Calculated properties

Compound, Symmetry, Method, Result
Al2NP, P3m1, PBE+D3(BJ), cell volume 59.60 Å³; number of formula units Z 1; volume per atom 14.90 Å³
PbHgO3, R-3, DFT (r2SCAN), "volume of the conventional unit cell (hexagonal axes, 30 atoms) 435.3 Å³; volume per atom 14.51 Å³"
Fe2Sb3, R-3c, PET-OMat-S (machine-learned potential), "conventional cell volume (hexagonal axes, 30 atoms) 579.7 Å³; volume per atom 19.32 Å³"
Mo3Nb2Ni7P11S2, P3m1, DFT (r2SCAN), unit cell volume 350.8 Å³; number of formula units Z 1; volume per atom 14.03 Å³
InO2SY, P4mm, DFT (LDA), conventional cell volume (Z = 1) 84.13 Å³
Ti2Ag, I4/mmm, PET-OMat-S (machine-learned potential), volume of the unit cell (Z = 2) 103.9 Å³
HfN2Ti, P4/mmm, DFT-PBEsol, conventional cell volume 41.80 Å³; number of formula units Z 1
BaGePdSi2, I4mm, DFT-PBEsol, conventional cell volume 199.3 Å³; number of atoms in the cell 10
carbon dioxide (CO2), P42/mnm, DFT (LDA), conventional cell volume (6 atoms) 72.39 Å³
AlGa3N2P2, Cmm2, hybrid DFT (HSE06), unit cell volume 244.8 Å³; number of formula units Z 2
Sc2Al3, P4/m, DFT-PBEsol, cell volume V (Z = 2) 183.0 Å³
RhAsSe, Pbca, r²SCAN+rVV10, volume of the unit cell 428.9 Å³; number of formula units Z 8; volume per atom 17.87 Å³